First-principles data

## Ga₄Al₂P₄S₃ (space group Pmn2₁), (110) face
r2SCAN meta-GGA results
surface energy σ: 0.77 J/m2

## Rh₂AgSn (space group Fm3̄m)
r2SCAN meta-GGA results
number of electrons in occupied 4d states per Rh atom: 8.6
centre of gravity of the occupied Rh 4d states with respect to the Fermi energy: -2.04 eV
number of electrons in occupied 4d states per Ag atom: 9.8
centre of gravity of the occupied Ag 4d states with respect to the Fermi energy: -4.63 eV
number of electrons in occupied 5s states per Sn atom: 1.3
centre of gravity of the occupied Sn 5s states with respect to the Fermi energy: -8.21 eV

## BaAg2SiSe4 (space group I-42m)
r²SCAN+rVV10 results
heat of formation: -0.91 eV per atom

## CoSi (space group P2₁/c)
r2SCAN meta-GGA results
avg. Bader vol. (Co): 11.1 Å^3
avg. Bader vol. (Si): 10.0 Å^3

## Ba₃Pd₄Sb₄ (space group Pmmm)
r²SCAN+rVV10 results
real permittivity ε′ at 633 nm: 3.6
ε″(633 nm): 8.9

## HfRuGe (space group Pnma), (100)-plane biaxial strain: +0.5%
DFT (PBEsol) results
electronic DOS in a window of about ±0.4 eV centered on the Fermi energy: 0.451 states/eV per atom
energy difference ΔE with respect to the unstrained lattice: 0.859 meV per atom
mean in-plane stress (negative in compression): 1.813 GPa

## Ca₃Mg₂Fe(CO₃)₆ (space group P1̄)
r²SCAN+U shifted to the HSE06 gap results
n(0): 1.68
electronic dielectric constant: 2.81
real refractive index (589 nm): 1.69
long-wavelength birefringence: 0.193
birefringence at 589 nm: 0.204
Abbe number: 56

## Li₂ZnGe (space group P6₃/mmc)
r2SCAN meta-GGA results
CIELAB lightness: 72
CIE a*: -3
b* coordinate in CIELAB colour space: -6
C*: 7

## RaV₂(P₂O₇)₂ (space group P1̄)
r²SCAN+U results
heat of formation: -2.70 eV per atom

## ZnAl₂GeN₄ (space group I4̄2m), Al-on-Ge antisite defect, chemical potential limit: equilibrium with host decomposition phases
r²SCAN with HSE06 band edges results
defect formation energy ΔHD,q (q = +1, EF = EV): 2.30 eV
defect formation energy ΔHD,q (q = 0, EF = EV): 2.26 eV
defect formation energy ΔHD,q (q = -1, EF = EV): 3.08 eV

## Sc₃Co (space group Pnma)
r2SCAN meta-GGA results
number of electrons in occupied 3d states per Sc atom: 1.9
centre of gravity of the occupied Sc 3d states with respect to the Fermi energy: -1.33 eV
number of electrons in occupied 3d states per Co atom: 8.0
centre of gravity of the occupied Co 3d states with respect to the Fermi energy: -1.80 eV

## Ru₆GaAl₅ (space group Immm)
r2SCAN meta-GGA results
K0: 223 GPa

## CrRhPd₂ (space group P4/mmm)
r2SCAN meta-GGA results
elastic shear modulus: 83.4 GPa
Young's modulus (Y): 218 GPa
lateral contraction ratio ν: 0.31
density: 10.6 g/cm^3
incompressibility K: 189 GPa
A^U: 0.57

## Ba₂LuBiAu₂Te₆ (space group C2/m)
DFT (PBEsol) results
mean Bi-site bond distance (CN = 6): 3.113 Å

## BeZn₃SeS₃ (space group Pmm2)
DFT (PBEsol) results
average high-frequency dielectric constant: 6.163
n∞ (orientational average): 2.483

## HfPd8 (space group I4/mmm)
DFT-LDA results
volume per atom: 14.6 Å^3/atom

## Na₃Sc₃ZrS₈ (space group R3̄m)
r²SCAN shifted to the HSE06 gap results
refractive index perpendicular to the c axis at 589 nm: 2.70
refractive index along the c axis at 589 nm: 2.37

## CoGa₄Al (space group I4/mcm), Al-site Pb, 1 out of 4
rMS-RPBEl results
remark: doubtful: it includes the strain energy of another functional's geometry
substitution energy: 1.53 eV

## FrCm(SO₄)₂ (space group P3̄)
r²SCAN shifted to the HSE06 gap results
n(0): 1.55
electronic dielectric constant: 2.40
real refractive index (589 nm): 1.56
long-wavelength birefringence: 0.013
birefringence at 589 nm: 0.014
Abbe number: 83

## Mg₃ZnO₄ (space group P4̄3m), small hole polaron
r2SCAN meta-GGA results
polaron binding energy: 0.42 eV
trap level above the valence band edge: 1.01 eV
distortion energy E_dist: 0.59 eV
hopping activation energy Ea: 0.12 eV

## Hf2ZrTa3Mn6 (space group Cmmm)
PET-OMat-S (machine-learned potential) results
volume per atom: 15.1 Å^3/atom

## BaSi₂ (space group P4₃32), (001)-plane biaxial strain: -1.5%
DFT (PBEsol) results
lowest Γ-point phonon frequency excluding acoustic modes (imaginary reported as negative): 57.54 cm-1

## NiCo₂Mn₃(PO₄)₆ (space group P1)
r²SCAN+U results
elastic stiffness constant C45: -1.4 GPa
elastic stiffness constant C46: -2.2 GPa
elastic stiffness constant C56: 0.0 GPa

## amorphous Si3N4, Zr on Si's site, mean over sites
HSE06 hybrid DFT results
remark: this method missed its lab check in oxides; a learned potential made the glass; often inside a band
unrelaxed charge transition level from E_VBM, 0 → -1 in the 0 geometry: 4.20 eV
vertical defect level below Ec, charge state 0 to -1: 0.02 eV

## SrPtSbAs (space group Amm2)
BEEF-vdW results
remark: doubtful: it includes the strain energy of another functional's geometry
energy of mixing ΔE_mix (reference states: SrPtAs₂ and SrPtSb₂, both in space group Cmcm): 16.12 meV per atom

## anatase HfO2 (space group I41/amd)
r2SCAN meta-GGA results
Fröhlich α (electrons): 1.92
polaronic binding energy of a conduction electron: 166 meV
electron effective mass including polaronic renormalisation: 0.96 m_0
effective longitudinal optical phonon frequency: 85 meV

## RbUPuO₆ (space group C2/m)
r2SCAN meta-GGA results
volume per atom: 19.2 Å^3/atom

## Ti8CrBi2 (space group Immm)
r2SCAN meta-GGA results
density of states at the Fermi level: 0.66 per eV per atom

## Fm-3m Ag(100) on P-31m CaSb2O6(10-12)
r²SCAN+rVV10 with HSE06 band edges results
remark: this method failed a lab check: a barrier's change between two metals on one substrate
ΦBn: 1.28 eV
ΦBp: 3.52 eV

## Ga₂AlP₂As (space group P3̄m1)
HSE06 hybrid DFT results
electronic DOS in a window of about ±0.2 eV centered on the Fermi energy: 0.283 states/eV per atom
arithmetic mean of the Voigt and Reuss shear moduli: 47.12 GPa
aggregate Young's modulus Y (VRH): 121.8 GPa
C11: 162.5 GPa
C12: 68.80 GPa
C13: 64.17 GPa

## Fe5Ga3 (space group Cmmm), (110) surface, ending in FeGa over FeGa and 2 Fe
r2SCAN meta-GGA results
vacuum work function: 4.44 eV

## In5GaAs2Bi4 (space group C2)
r²SCAN+SOC results
volume per atom: 33.9 Å^3/atom